{"formula": "LiNi2Ga3", "sg": "P6/mmm, #191", "xc": "r²SCAN", "conventional cell volume [Å³]": 89.22, "number of atoms in the cell": 6}
{"formula": "InGaAl2O6", "sg": "C2/c, #15", "xc": "PBEsol", "conventional cell volume [Å³]": 465.4, "number of formula units Z": 4}
{"formula": "Hf4Te3SeH4I4", "sg": "R3m, #160", "xc": "r2SCAN+rVV10", "conventional cell volume (hexagonal axes, Z = 3) [Å³]": 1068, "volume per atom [Å³]": 22.25}
{"formula": "CsTlHg2Se4", "sg": "I222, #23", "xc": "HSE06", "conventional cell volume (16 atoms) [Å³]": 585.0}
{"formula": "dimolybdenum nitride", "sg": "Pmmn, #59", "xc": "r²SCAN", "conventional cell volume [Å³]": 72.02, "number of formula units Z": 2}
{"formula": "BaGdAgFeO5", "sg": "P4mm, #99", "xc": "r2SCAN+U", "conventional cell volume [Å³]": 126.0, "number of formula units Z": 1}
{"formula": "Pb2TeSe6", "sg": "C2/m", "xc": "LDA", "conventional cell volume (18 atoms) [Å³]": 463.0}
{"formula": "TaIrCo", "sg": "P63/mmc, #194", "xc": "r²SCAN", "conventional cell volume (6 atoms) [Å³]": 82.69, "volume per atom [Å³]": 13.78}
{"formula": "Pd2AgSb", "sg": "Fm-3m, #225", "xc": "r²SCAN", "conventional cell volume (Z = 4) [Å³]": 273.7, "volume per atom [Å³]": 17.11}
{"formula": "Gd3CuO6", "sg": "P-1, #2", "xc": "r2SCANh", "conventional cell volume (10 atoms) [Å³]": 133.1, "volume per atom [Å³]": 13.31}
{"formula": "InGa2Zn", "sg": "R-3m, #166", "xc": "mBEEF", "remark": "doubtful: the cell isn't fully relaxed", "conventional cell volume (hexagonal axes) [Å³]": 234.8, "number of formula units Z": 3, "volume per atom [Å³]": 19.56}
{"formula": "RuAs4", "sg": "P21/c, #14", "xc": "PET-MAD-S 1.6 (machine-learned potential)", "conventional cell volume (10 atoms) [Å³]": 189.1, "volume per atom [Å³]": 18.91}
{"formula": "Al6As5Sb", "sg": "Cm, #8", "xc": "PET-OMat-S (machine-learned potential)", "conventional cell volume [Å³]": 589.7, "number of atoms in the cell": 24, "volume per atom [Å³]": 24.57}
{"formula": "BaRuZnGe2", "sg": "I-4m2, #119", "xc": "LDA", "conventional cell volume (10 atoms) [Å³]": 204.2}
{"formula": "Zn4SSe3", "sg": "P-4m2, #115", "xc": "PET-MAD-S 1.6 (machine-learned potential)", "conventional cell volume [Å³]": 175.3, "number of formula units Z": 1, "volume per atom [Å³]": 21.92}
{"formula": "TaBGe2", "sg": "R3m, #160", "xc": "PBE", "conventional cell volume (hexagonal axes) [Å³]": 195.4, "number of atoms in the cell": 12}
{"formula": "CaZnP", "sg": "C2/m", "xc": "LDA", "conventional cell volume [Å³]": 237.5, "number of atoms in the cell": 12}
{"formula": "La2YSn2", "sg": "P4/mbm, #127", "xc": "r²SCAN", "conventional cell volume (10 atoms) [Å³]": 321.0}
{"formula": "ScAlN2", "sg": "C2/m", "xc": "PBE", "conventional cell volume [Å³]": 161.7, "number of formula units Z": 4}
{"formula": "Cs2KAgF6", "sg": "Fm-3m, #225", "xc": "r²SCAN", "conventional cell volume [Å³]": 781.2, "number of formula units Z": 4}
{"formula": "Ca7Ge2S6", "sg": "R-3m, #166", "xc": "r²SCAN", "conventional cell volume (hexagonal axes) [Å³]": 1049, "number of formula units Z": 3}
{"formula": "Zn3Ga2Sn2SiN8", "sg": "Pc", "xc": "r²SCAN", "conventional cell volume [Å³]": 386.2, "number of atoms in the cell": 32}
{"formula": "La3Y3In2GaGe3", "sg": "C2, #5", "xc": "r2SCAN+SOC", "conventional cell volume [Å³]": 648.7, "number of formula units Z": 2}
{"formula": "Ta3Nb3Pb2", "sg": "Pmm2", "xc": "MACE-MPA-0 (machine-learned potential)", "conventional cell volume [Å³]": 153.0, "number of formula units Z": 1, "volume per atom [Å³]": 19.12}